DFT results

When amorphous Sn65In24Zn11 oxide is calculated with r²SCAN+rVV10 (remark: a learned potential made the glass; this method failed its lab check; its conductivities tend to be low), the Allen–Feldman κ at 100 K is 0.433 W/(m·K), the Allen–Feldman κ at 150 K is 0.577 W/(m·K), the Allen–Feldman κ at 200 K is 0.678 W/(m·K), the Allen–Feldman κ at 250 K is 0.749 W/(m·K), the Allen–Feldman κ at 400 K is 0.859 W/(m·K) and the Allen–Feldman κ at 500 K is 0.892 W/(m·K).
When amorphous La–Si–O–N (36.2 at.% La, 4.9 at.% Si, 48.3 at.% O and 10.6 at.% N) is calculated with r²SCAN+rVV10 (remark: a learned potential made the glass; this method failed its lab check; its conductivities tend to be low), the Allen–Feldman κ at 600 K is 0.756 W/(m·K).
We ran r²SCAN+rVV10 on amorphous Ga28Te66Se6 (remark: a learned potential made the glass; this method failed its lab check; its conductivities tend to be low) and found that its Allen–Feldman κ at 600 K is 0.133 W/(m·K).
When amorphous Hf₂₅.₃Ge₈O₆₆.₇ is calculated with r²SCAN+rVV10 (remark: a learned potential made the glass; this method failed its lab check; its conductivities tend to be low), the Allen–Feldman κ at 600 K is 0.862 W/(m·K).
When amorphous GeSeS (atomic ratio Ge:Se:S = 10:76:14) is calculated with r²SCAN+rVV10 (remark: a learned potential made the glass; this method failed its lab check; its conductivities tend to be low), the Allen–Feldman κ at 600 K is 0.128 W/(m·K).
When amorphous C77Si17N6 at 2.705 g/cm³ is calculated with r²SCAN+rVV10 (remark: a learned potential made the glass; the alloy has partly unmixed; this method failed its lab check; its conductivities tend to be low), the Allen–Feldman κ at 600 K is 1.97 W/(m·K).
When an amorphous solid of 5.0% H, 53.5% N, 41.5% Si by atoms, at 2.8 g/cm³ is calculated with r²SCAN+rVV10 (remark: a learned potential made the glass; this method failed its lab check; its conductivities tend to be low), the Allen–Feldman κ at 600 K is 1.73 W/(m·K).
When amorphous GeSiSe (atomic ratio Ge:Si:Se = 30:28:42) is calculated with r²SCAN+rVV10 (remark: a learned potential made the glass; this method failed its lab check; its conductivities tend to be low), the Allen–Feldman κ at 100 K is 0.189 W/(m·K), the Allen–Feldman κ at 150 K is 0.207 W/(m·K), the Allen–Feldman κ at 200 K is 0.215 W/(m·K), the Allen–Feldman κ at 250 K is 0.220 W/(m·K), the Allen–Feldman κ at 400 K is 0.225 W/(m·K) and the Allen–Feldman κ at 500 K is 0.227 W/(m·K).
When amorphous GeTe (atomic ratio Ge:Te = 47:53) is calculated with r²SCAN+rVV10 (remark: a learned potential made the glass; this method failed its lab check; its conductivities tend to be low), the Allen–Feldman κ at 100 K is 0.156 W/(m·K), the Allen–Feldman κ at 150 K is 0.163 W/(m·K), the Allen–Feldman κ at 200 K is 0.165 W/(m·K), the Allen–Feldman κ at 250 K is 0.167 W/(m·K), the Allen–Feldman κ at 400 K is 0.168 W/(m·K) and the Allen–Feldman κ at 500 K is 0.169 W/(m·K).
When amorphous Si–Y–O–N (29.6 at.% Si, 11.5 at.% Y, 23.5 at.% O and 35.3 at.% N) is calculated with r²SCAN+rVV10 (remark: a learned potential made the glass; this method failed its lab check; its conductivities tend to be low), the Allen–Feldman κ at 600 K is 1.11 W/(m·K).
When amorphous Hf–Al–O–N (30.4 at.% Hf, 9.6 at.% Al, 30 at.% O and 30 at.% N) is calculated with r²SCAN+rVV10 (remark: a learned potential made the glass; this method failed its lab check; its conductivities tend to be low), the Allen–Feldman κ at 600 K is 0.947 W/(m·K).
When amorphous SiC₂.₅₆₅N₀.₇₈₃ (ρ = 2.581 g/cm³) is calculated with r²SCAN+rVV10 (remark: a learned potential made the glass; this method failed its lab check; its conductivities tend to be low), the Allen–Feldman κ at 100 K is 0.450 W/(m·K), the Allen–Feldman κ at 150 K is 0.759 W/(m·K), the Allen–Feldman κ at 200 K is 1.01 W/(m·K), the Allen–Feldman κ at 250 K is 1.21 W/(m·K), the Allen–Feldman κ at 400 K is 1.56 W/(m·K) and the Allen–Feldman κ at 500 K is 1.69 W/(m·K).
When amorphous Ba₁₄.₉Zr₁₂.₉La₁₂.₅O₅₉.₆ is calculated with r²SCAN+rVV10 (remark: a learned potential made the glass; this method failed its lab check; its conductivities tend to be low), the Allen–Feldman κ at 100 K is 0.363 W/(m·K), the Allen–Feldman κ at 150 K is 0.469 W/(m·K), the Allen–Feldman κ at 200 K is 0.540 W/(m·K), the Allen–Feldman κ at 250 K is 0.587 W/(m·K), the Allen–Feldman κ at 400 K is 0.657 W/(m·K) and the Allen–Feldman κ at 500 K is 0.676 W/(m·K).
When amorphous Ta₁₆Ti₁₄.₇O₆₉.₃ is calculated with r²SCAN+rVV10 (remark: a learned potential made the glass; this method failed its lab check; its conductivities tend to be low), the Allen–Feldman κ at 600 K is 0.966 W/(m·K).
We ran r²SCAN+rVV10 on amorphous Si50Al35Sr15 oxynitride with 11% N (remark: a learned potential made the glass; this method failed its lab check; its conductivities tend to be low) and found that its Allen–Feldman κ at 100 K is 0.401 W/(m·K), its Allen–Feldman κ at 150 K is 0.574 W/(m·K), its Allen–Feldman κ at 200 K is 0.699 W/(m·K), its Allen–Feldman κ at 250 K is 0.790 W/(m·K), its Allen–Feldman κ at 400 K is 0.948 W/(m·K) and its Allen–Feldman κ at 500 K is 1.00 W/(m·K).
When amorphous Si68Mg32 oxynitride with 40% N is calculated with r²SCAN+rVV10 (remark: a learned potential made the glass; this method failed its lab check; its conductivities tend to be low), the Allen–Feldman κ at 600 K is 1.41 W/(m·K).
When amorphous Ta₁₇.₉Ge₉.₆Al₃.₄O₆₉.₁ is calculated with r²SCAN+rVV10 (remark: a learned potential made the glass; this method failed its lab check; its conductivities tend to be low), the Allen–Feldman κ at 600 K is 0.756 W/(m·K).
When amorphous Sn₂₆.₂Mg₁₀.₇O₆₃.₁ is calculated with r²SCAN+rVV10 (remark: a learned potential made the glass; this method failed its lab check; its conductivities tend to be low), the Allen–Feldman κ at 100 K is 0.431 W/(m·K), the Allen–Feldman κ at 150 K is 0.595 W/(m·K), the Allen–Feldman κ at 200 K is 0.712 W/(m·K), the Allen–Feldman κ at 250 K is 0.793 W/(m·K), the Allen–Feldman κ at 400 K is 0.919 W/(m·K) and the Allen–Feldman κ at 500 K is 0.957 W/(m·K).
We ran r²SCAN+rVV10 on amorphous GeSbSe (atomic ratio Ge:Sb:Se = 25:35:40) (remark: a learned potential made the glass; this method failed its lab check; its conductivities tend to be low) and found that its Allen–Feldman κ at 100 K is 0.150 W/(m·K), its Allen–Feldman κ at 150 K is 0.158 W/(m·K), its Allen–Feldman κ at 200 K is 0.161 W/(m·K), its Allen–Feldman κ at 250 K is 0.163 W/(m·K), its Allen–Feldman κ at 400 K is 0.164 W/(m·K) and its Allen–Feldman κ at 500 K is 0.165 W/(m·K).
We ran r²SCAN+rVV10 on amorphous La₁₆.₇Nb₁₂.₃Ta₄.₃O₆₆.₇ (remark: a learned potential made the glass; this method failed its lab check; its conductivities tend to be low) and found that its Allen–Feldman κ at 600 K is 0.809 W/(m·K).
When amorphous GeSe (atomic ratio Ge:Se = 17:83) is calculated with r²SCAN+rVV10 (remark: a learned potential made the glass; this method failed its lab check; its conductivities tend to be low), the Allen–Feldman κ at 100 K is 0.113 W/(m·K), the Allen–Feldman κ at 150 K is 0.120 W/(m·K), the Allen–Feldman κ at 200 K is 0.123 W/(m·K), the Allen–Feldman κ at 250 K is 0.124 W/(m·K), the Allen–Feldman κ at 400 K is 0.126 W/(m·K) and the Allen–Feldman κ at 500 K is 0.126 W/(m·K).
When amorphous GaGeSbSe (atomic ratio Ga:Ge:Sb:Se = 6:25:14:55) is calculated with r²SCAN+rVV10 (remark: a learned potential made the glass; this method failed its lab check; its conductivities tend to be low), the Allen–Feldman κ at 600 K is 0.179 W/(m·K).
We ran r²SCAN+rVV10 on amorphous Si₁₇.₈La₁₃.₉Zr₃.₉O₆₄.₃ (remark: a learned potential made the glass; this method failed its lab check; its conductivities tend to be low) and found that its Allen–Feldman κ at 100 K is 0.361 W/(m·K), its Allen–Feldman κ at 150 K is 0.470 W/(m·K), its Allen–Feldman κ at 200 K is 0.543 W/(m·K), its Allen–Feldman κ at 250 K is 0.594 W/(m·K), its Allen–Feldman κ at 400 K is 0.684 W/(m·K) and its Allen–Feldman κ at 500 K is 0.715 W/(m·K).
We ran r²SCAN+rVV10 on amorphous AsS (atomic ratio As:S = 23:77) (remark: a learned potential made the glass; this method failed its lab check; its conductivities tend to be low) and found that its Allen–Feldman κ at 100 K is 0.147 W/(m·K), its Allen–Feldman κ at 150 K is 0.159 W/(m·K), its Allen–Feldman κ at 200 K is 0.164 W/(m·K), its Allen–Feldman κ at 250 K is 0.167 W/(m·K), its Allen–Feldman κ at 400 K is 0.171 W/(m·K) and its Allen–Feldman κ at 500 K is 0.172 W/(m·K).
When amorphous Zr86Bi9Ti5 oxide is calculated with r²SCAN+rVV10 (remark: a learned potential made the glass; this method failed its lab check; its conductivities tend to be low), the Allen–Feldman κ at 600 K is 1.14 W/(m·K).
When amorphous Al83Hf17 oxynitride with 43% N is calculated with r²SCAN+rVV10 (remark: a learned potential made the glass; this method failed its lab check; its conductivities tend to be low), the Allen–Feldman κ at 100 K is 0.402 W/(m·K), the Allen–Feldman κ at 150 K is 0.648 W/(m·K), the Allen–Feldman κ at 200 K is 0.843 W/(m·K), the Allen–Feldman κ at 250 K is 0.990 W/(m·K), the Allen–Feldman κ at 400 K is 1.24 W/(m·K) and the Allen–Feldman κ at 500 K is 1.32 W/(m·K).
We ran r²SCAN+rVV10 on amorphous C51H31Si18 at 1.798 g/cm³ (remark: a learned potential made the glass; this method failed its lab check; its conductivities tend to be low) and found that its Allen–Feldman κ at 600 K is 0.806 W/(m·K).
We ran r²SCAN+rVV10 on amorphous GeSbTe (atomic ratio Ge:Sb:Te = 19:49:32) (remark: a learned potential made the glass; this method failed its lab check; its conductivities tend to be low) and found that its Allen–Feldman κ at 600 K is 0.166 W/(m·K).
When amorphous Si–Mg–O–N (34.3 at.% Si, 5.1 at.% Mg, 34.6 at.% O and 26.1 at.% N) is calculated with r²SCAN+rVV10 (remark: a learned potential made the glass; this method failed its lab check; its conductivities tend to be low), the Allen–Feldman κ at 600 K is 1.39 W/(m·K).
We ran r²SCAN+rVV10 on amorphous GeTeS (atomic ratio Ge:Te:S = 35:15:50) (remark: a learned potential made the glass; this method failed its lab check; its conductivities tend to be low) and found that its Allen–Feldman κ at 600 K is 0.193 W/(m·K).
We ran r²SCAN+rVV10 on amorphous Si₁₉.₃Ge₈.₃Al₆.₉O₆₅.₅ (remark: a learned potential made the glass; this method failed its lab check; its conductivities tend to be low) and found that its Allen–Feldman κ at 600 K is 0.848 W/(m·K).
We ran r²SCAN+rVV10 on amorphous Al45Sr27Si23Ba5 oxynitride with 32% N (remark: a learned potential made the glass; this method failed its lab check; its conductivities tend to be low) and found that its Allen–Feldman κ at 600 K is 0.896 W/(m·K).